DFT results

Crystal  Space group  experiment  Theory  Result
VSb2O5  #62  -  r2SCAN+U  AFM–PM transition temperature TN 3.9 K; mean-field ordering temperature 18 K; Weiss constant θ -17 K; magnon bandwidth W 8.6 meV; highest magnon speed 3.5 km/s
cesium thallium manganese bromide (CsTlMn2Br6)  #15  -  r2SCAN+U+rVV10  AFM–PM transition temperature TN 8.0 K; mean-field ordering temperature 49 K; Weiss constant θ -52 K
Sr2MnSn2O8  C2/m  -  r2SCAN+U  AFM–PM transition temperature TN 4.2 K; mean-field ordering temperature 20 K; Weiss constant θ -19 K; magnon bandwidth W 3.4 meV; highest magnon speed 2.6 km/s
V4MnGa intermetallic  #123  -  DFT (r2SCAN)  AFM–PM transition temperature TN 1350 K; mean-field ordering temperature 2350 K; Weiss constant θ -3430 K
Fe3(HPO4)4·4H2O  #14  Fe3(PO3OH)4(H2O)4 (phase not stated): Néel temperature 12 K (magnetic susceptibility)  r2SCAN+U  AFM–PM transition temperature TN 12 K; mean-field ordering temperature 19 K; Weiss constant θ -22 K; magnon bandwidth W 2.3 meV; highest magnon speed 1.4 km/s; lowest magnon velocity 0.46 km/s
AcCoSbO6  #5  -  r2SCAN+U  AFM–PM transition temperature TN 2.2 K; mean-field ordering temperature 2.9 K; Weiss constant θ -2.0 K; magnon bandwidth W 1.8 meV; highest magnon speed 1.0 km/s; lowest magnon velocity 0.51 km/s
LaV(PO4)2  #12  -  r2SCAN+U  AFM–PM transition temperature TN 5.2 K; mean-field ordering temperature 11 K; Weiss constant θ -17 K; magnon bandwidth W 3.6 meV; highest magnon speed 2.4 km/s; lowest magnon velocity 0.52 km/s
scandium telluride (Sc3Te)  #62  -  DFT (r2SCAN)  AFM–PM transition temperature TN 93 K; mean-field ordering temperature 121 K; Weiss constant θ 31 K; magnon bandwidth W 248 meV; highest magnon speed 50 km/s
V4O5F7  #1  -  r2SCAN+U  AFM–PM transition temperature TN 46 K; mean-field ordering temperature 191 K; Weiss constant θ 125 K; magnon bandwidth W 200 meV; highest magnon speed 5.1 km/s; lowest magnon velocity 1.5 km/s